- Sr4HgCdGe2 (R-3m): DFT (PBEsol) unit-cell volume (hexagonal axes, 24 atoms) 691.0 Å³, volume per atom 28.79 Å³
- Ba6Zn3InGe4 (C2): DFT (PBEsol) cell volume V (28 atoms) 854.7 Å³, volume per atom 30.52 Å³
- PmAlO3 (I4/mcm): r2SCAN meta-GGA conventional cell volume 208.6 Å³, number of formula units Z 4
- MnGe (P6/mmm): HSEsol (remark: doubtful) unit cell volume (6 atoms) 105.8 Å³
- Cs2K2Mg4Sb3As (I4mm): PET-MAD-S 1.6 (machine-learned potential) volume of the unit cell 796.0 Å³, number of formula units Z 2, volume per atom 33.17 Å³
- Sn2ZrS4Se2 (P3m1): optPBE-vdW conventional cell volume (Z = 1) 225.7 Å³
- Pd4Au3Al2 (C2/m): r2SCAN meta-GGA unit cell volume 280.8 Å³, number of atoms in the cell 18, volume per atom 15.60 Å³
- NaLi5 (P-62m): PET-OMAD-S (machine-learned potential) volume of the conventional unit cell (6 atoms) 137.6 Å³
- Li2TeCl6 (P-31m): r2SCAN+rVV10 unit cell volume 198.1 Å³, number of atoms in the cell 9
- B8 magnesium telluride: r2SCAN+D3(BJ) unit-cell volume 102.7 Å³, number of formula units Z 2
- LiFeF6 (P312): PBEsol+U unit cell volume (Z = 1) 90.01 Å³
- CaZnFe4O8 (R3m): SevenNet-0 (machine-learned potential) conventional cell volume (hexagonal axes, 42 atoms) 496.2 Å³
- Zr2TiMoSi8 (P2): PET-OMat-S (machine-learned potential) volume of the unit cell (12 atoms) 182.3 Å³, volume per atom 15.19 Å³
- CuAl (Pm-3m): HISS cell volume (2 atoms) 26.35 Å³
- cubic Laves phase LuAl2 (Fd-3m): DFT (PBEsol) cell volume V (Z = 8) 452.7 Å³, volume per atom 18.86 Å³
- ZnNiPt2O6 (Cmmm): r2SCAN meta-GGA cell volume 211.8 Å³, number of formula units Z 2
- MnZn3 (P4/mmm): DFT (PBE) unit cell volume (4 atoms) 55.48 Å³
- Cd3HgZn3S7 (R3m): r2SCAN meta-GGA cell volume V (hexagonal axes) 962.5 Å³, number of formula units Z 3
- GeBi2Se2Te2 (Imm2): PET-MAD-S 1.6 (machine-learned potential) unit cell volume (14 atoms) 446.8 Å³
- V2Ni2PtPd (Pmm2): WC unit cell volume 75.81 Å³, number of formula units Z 1
- CsY2Pb2 (I4/mmm): DFT (PBE) volume of the conventional unit cell 409.8 Å³, number of atoms in the cell 10, volume per atom 40.98 Å³
- Mg6Al2O9 (P-31m): r2SCANh unit cell volume 155.7 Å³, number of atoms in the cell 17, volume per atom 9.160 Å³
- Ag2Al2STeSe2 (C2): r2SCAN meta-GGA volume of the unit cell (16 atoms) 401.8 Å³
- C4H4O2N4 (Fmmm): HSE06+D3 volume of the conventional unit cell 520.2 Å³, number of atoms in the cell 56